Computed values

- BaSrZn4In2Ga2 (Amm2): DFT (r2SCAN) unit cell volume 459.8 Å³, number of atoms in the cell 20
- Na3SbS3 (sodium thioantimonite) (No. 160): DFT-PBE conventional cell volume (hexagonal axes, 21 atoms) 595.1 Å³
- platinum aluminum silicide (Pt3Al5Si) (No. 156): DFT (r2SCAN) cell volume 151.6 Å³, number of formula units Z 1, volume per atom 16.84 Å³
- zirconium tin oxide (ZrSnO4) (No. 88): DFT (r2SCAN) unit cell volume 275.1 Å³, number of formula units Z 4, volume per atom 11.46 Å³
- ScAsO3 (R3m): MACE-MPA-0+D3(BJ) (machine-learned potential) volume of the conventional unit cell (hexagonal axes, 15 atoms) 221.0 Å³, volume per atom 14.73 Å³
- CsPO2F2 (cesium difluorophosphate) (No. 62): DFT (r2SCAN) volume of the unit cell 457.7 Å³, number of formula units Z 4
- Hf2NbTaSe6Te2 (No. 156): r2SCAN+rVV10 unit cell volume 597.8 Å³, number of formula units Z 2
- TiAl3 (titanium trialuminide) (No. 123): DFT (r2SCAN) unit cell volume (4 atoms) 64.56 Å³